| formula | space group | method | reflectance (450 nm) [%] | reflectance (550 nm) [%] | reflectance (633 nm) [%] | reflectance (650 nm) [%] |
|---|---|---|---|---|---|---|
| MgCuAu4Zn2 | R-3m | DFT-r2SCAN | 70 | 63 | 79 | 81 |
| cubic manganese rhodium germanide (Mn₂RhGe) | F-43m | DFT-r2SCAN | 43 | 43 | 45 | 47 |
| hexagonal BaIr₂Ga₉ intermetallic | P6/mmm | DFT-r2SCAN | 58 | 59 | 61 | 61 |
| rhombohedral NiCu₆ intermetallic | R-3m | DFT-r2SCAN | 62 | 68 | 72 | 72 |
| tetragonal yttrium iridium copper silicide (Y₂Ir₄CuSi₃) | P-4m2 | DFT-r2SCAN | 49 | 53 | 57 | 57 |
| cubic strontium nickel boride (Sr₂Ni₆B) | Fm-3m | DFT-r2SCAN | 51 | 49 | 42 | 40 |
| cubic MgPd₂Bi intermetallic | Fm-3m | DFT-r2SCAN | 55 | 54 | 54 | 54 |
| monoclinic magnesium palladium boride (MgPd₃B) | Cm | DFT-r2SCAN | 49 | 48 | 52 | 53 |